Calculated properties

CCSD(T) embedded in RPA+ predicts that O migration by the vacancy mechanism in In2O3 (bixbyite, charge +2) (remark: not checked against measurements) has a migration energy for a next-nearest-neighbour jump of 2.83 Å of 1.22 eV. HSE06 gives P migration by the interstitial mechanism in Y3Al5O12 (space group Ia-3d) (garnet, charge +5) an E_mig for 3D diffusion of 3.12 eV. RPA+ on HSE06's orbitals gives Ti migration by the vacancy mechanism in SnO2 (rutile, on Sn's site, paired with a vacancy of Sn, charge -4) (remark: r2SCAN's value in the smaller cell, where this and the later corrections are taken, differs from the larger cell's by 0.29 eV; this method missed its lab check) a migration energy along the [0 0 1] direction of 3.31 eV. RPA+ on HSE06's orbitals predicts that migration of the helium interstitial in 3C-silicon carbide (q = 0) (remark: this method missed its lab check) has a barrier to long-range migration in 3D of 1.57 eV. HSE06 predicts that migration of the manganese interstitial in anatase titanium dioxide (q = +3, unpaired electrons: 4) (remark: this method missed its lab check) has a barrier to long-range migration in 3D of 1.02 eV. r2SCAN gives migration of the copper interstitial in zinc blende boron arsenide (q = +1) an E_mig for 3D diffusion of 1.16 eV.